crystal; space group; method; U local moment (4f moments not included) [μ_B]
orthorhombic Sm2US5; Pnma; r2SCAN meta-GGA; 1.85